Calculated properties

Within r²SCAN, InCuHf (space group P-62m) is found to have a volume of the conventional unit cell (9 atoms) of 161.8 Å³ and a volume per atom of 17.97 Å³.
Within r²SCAN, Ni2CaMgP2 (space group P-3m1) is found to have a volume of the conventional unit cell of 91.29 Å³ and a number of atoms in the cell of 6.
Mo2Ta2O11 (space group R-3m) was studied in r2SCAN+D4, where its volume of the conventional unit cell (hexagonal axes) equals 694.8 Å³, its number of formula units Z equals 3 and its volume per atom equals 15.44 Å³.
ordered In0.6Ga0.4P0.2As0.8 (space group R3m) was studied in GGA-PBEsol, where its volume of the conventional unit cell (hexagonal axes) equals 763.3 Å³, its number of atoms in the cell equals 30 and its volume per atom equals 25.44 Å³.
Hg2WBr8 (space group P-1) was studied in r2SCAN+rVV10, where its volume of the conventional unit cell (Z = 1) equals 329.8 Å³.
Within SCAN, ordered Ge0.5Si0.5O2 (space group Cmmm) is found to have a volume of the conventional unit cell (12 atoms) of 102.9 Å³ and a volume per atom of 8.572 Å³.
Within GGA-PBE, MgPb3 (space group P-6m2) is found to have a volume of the conventional unit cell of 118.9 Å³ and a number of formula units Z of 1.
Within PET-MAD-S 1.6 (machine-learned potential), LiRbTeI6 (space group P312) is found to have a volume of the conventional unit cell (9 atoms) of 421.9 Å³.
HfTaO4 (space group P-4m2) was studied in MACE-MPA-0 (machine-learned potential), where its volume of the conventional unit cell equals 65.66 Å³ and its number of atoms in the cell equals 6.
Nb3Al2N (space group P4132) was studied in r²SCAN, where its volume of the conventional unit cell equals 348.2 Å³ and its number of atoms in the cell equals 24.
α-sodium disulfide was studied in AM05, where its volume of the conventional unit cell (12 atoms) equals 275.5 Å³.
CuPdHf4 (space group Cmmm) was studied in r²SCAN, where its volume of the conventional unit cell (12 atoms) equals 227.6 Å³ and its volume per atom equals 18.97 Å³.